Calculations on the orthorhombic ZrSe₂S(301) surface (space group Pnma) with r2SCAN+rVV10 yield a surface energy of 0.32 J/m².

With r2SCAN+rVV10, we obtain for the monoclinic HgCd₂S₃(010) surface (space group Cc) (top layer HgCdS₂, then Cd₂S₂) a surface energy of 0.48 J/m².

Calculations on the trigonal MnFeGe(0001) surface (space group P3̄m1) with r2SCAN yield a surface energy of 1.18 J/m².

Calculations on the (11-20) surface of ZnZr(SO4)3 (space group R3c) (ending in 4 O over S and S) with r2SCAN yield a surface energy of 0.70 J/m².

With PET-OMAD-S (machine-learned potential), we obtain for a (001)-oriented surface of michenerite (PdBiTe) (film 6.6 angstroms in thickness) a surface energy of 0.52 J/m².

Calculations on the (11-20) surface of AlSb3 (space group P3m1) with r2SCAN+rVV10 yield a surface energy of 0.55 J/m².

With HSE03, we obtain for the (311) surface of L12 FePd3 (space group Pm-3m) (4.6 Å film) (remark: doubtful: it includes the strain energy of another functional's geometry) a surface energy of 1.58 J/m².

Calculations on the cubic Ca₃PBr₃(100) surface (space group Pm3̄m) with r2SCAN+rVV10 yield a surface energy of 0.44 J/m².

With r2SCAN, we obtain for the trigonal Y₈Sc₁₈GaN₂₇(101̄1) surface (space group P3m1) a surface energy of 1.62 J/m².

Calculations on the monoclinic Ga₃Al₃O₈(201) surface (space group Cm) with r2SCAN yield a surface energy of 1.15 J/m².

Calculations on the (10-11) surface of TiSnCl6 (space group R-3) with r2SCAN+rVV10 yield a surface energy of 0.19 J/m².

With r2SCAN, we obtain for the monoclinic Si₃As₄O₁₂(203̄) surface (space group C2) a surface energy of 0.67 J/m².

With r2SCAN+rVV10, we obtain for the monoclinic BiRuO₄(001) surface (space group C2) (remark: may be polar) a surface energy of 0.89 J/m².

Calculations on the tetragonal MgLaYAg(110) surface (space group P4mm) (film 10.6 angstroms in thickness) with r2SCAN yield a surface energy of 0.95 J/m².

With r2SCAN+D4, we obtain for a (010)-oriented surface of orthorhombic BiSb (bismuth antimonide) (space group Pmma) a surface energy of 0.33 J/m².

With r2SCAN, we obtain for the cubic IrCo₂Ga(110) surface (space group F4̄3m) (film 4.1 angstroms in thickness) a surface energy of 1.78 J/m².

With r2SCAN, we obtain for the tetragonal LaSnO(100) surface (space group P4/nmm) (top layer a half-occupied layer of LaSnO, then LaSnO) a surface energy of 0.77 J/m².

Calculations on the (0001) surface of VNi3 (space group P63/mmc) (8.2 Å film) with PBEsol yield a surface energy of 2.46 J/m².

Calculations on the tetragonal LaPt₂Ge₂(100) surface (space group P4/nmm) (top layer LaPt₂Ge₂, then LaPt₂Ge₂) with r2SCAN yield a surface energy of 1.10 J/m².

Calculations on the (120) surface of Ta5Sb4 (space group I4/m) with r2SCAN (remark: perhaps lowered by a distortion) yield a surface energy of 0.98 J/m².

Calculations on the double perovskite strontium nickel molybdate(112) surface (space group I4/m) with r2SCAN yield a surface energy of 1.18 J/m².

With r2SCAN, we obtain for the hexagonal Sr₄Zn₃Si₅(101̄2) surface (space group P6̄m2) a surface energy of 0.88 J/m².

Calculations on the trigonal Be₄Se₃S(112̄0) surface (space group P3m1) with r2SCAN yield a surface energy of 0.49 J/m².

With r2SCAN, we obtain for the orthorhombic Ho₃Ag₄Sn₄(121) surface (space group Immm) (top layer Ag, then Sn) a surface energy of 0.95 J/m².

Calculations on the orthorhombic Y₁₂Cu₅In(100) surface (space group Immm) with PBEsol yield a surface energy of 1.18 J/m².

With r2SCAN, we obtain for the rhombohedral VTcO₃(0001) surface (space group R3c) a surface energy of 2.01 J/m².

With RPBE, we obtain for the CuAl2-type diiron boride(332) surface a surface energy of 2.49 J/m².

With r2SCAN+rVV10, we obtain for the tetragonal In₂SnSe(101) surface (space group I4̄2d) (top layer a half-occupied layer of In, then Se, In and Sn) a surface energy of 0.59 J/m².

Calculations on the tetragonal Eu₄H₉(112) surface (space group I4/mmm) with r2SCAN yield a surface energy of 0.57 J/m².

Calculations on the orthorhombic YCrB₄(211) surface (space group Pbam) (top layer YCrB₄, then YCrB₄) with r2SCAN yield a surface energy of 2.55 J/m².

Calculations on the (100) surface of Cs2IrCl4Br2 (space group I4/mmm) (11.1 Å film) with LDA (remark: doubtful: it includes the strain energy of another functional's geometry) yield a surface energy of 0.21 J/m².

Calculations on the tetragonal Mo₂GeSi₃(110) surface (space group P4mm) (film 9.1 angstroms in thickness) with rev-vdW-DF2 (remark: doubtful: it includes the strain energy of another functional's geometry) yield a surface energy of 2.31 J/m².